Calculated properties

compound & symmetry & method & result \\
\hline
BAlP2 & R3m & DFT (PBEsol) & cell volume (hexagonal axes, 12 atoms) 189.7 Å³ \\
PrLuSe$_3$ & Cmcm, no. 63 & PBE+D3 & conventional cell volume 513.4 Å³; number of atoms in the cell 20 \\
HgTlAsSe & R3m, no. 160 & DFT (PBEsol) & cell volume (hexagonal axes, 12 atoms) 356.8 Å³ \\
SrZrCo4Ge4 & C2/m & DFT (PBEsol) & cell volume V (20 atoms) 307.2 Å³ \\
TiTe2 & P63/mmc & r2SCAN+rVV10 & volume of the conventional unit cell (Z = 2) 164.0 Å³ \\
Co$_3$Ni$_3$Cd$_2$C$_2$ & Pmmm, no. 47 & MACE-MPA-0 (machine-learned potential) & unit cell volume (Z = 1) 113.9 Å³ \\
Cs$_3$RbPd$_2$H$_4$ & Amm2, no. 38 & PET-MAD-S 1.6+D3(BJ) (machine-learned potential) & unit-cell volume 497.9 Å³; number of formula units Z 2; volume per atom 24.90 Å³ \\
HfWO$_4$ & P4/mmm, no. 123 & DFT (PBEsol) & conventional cell volume 60.90 Å³; number of formula units Z 1 \\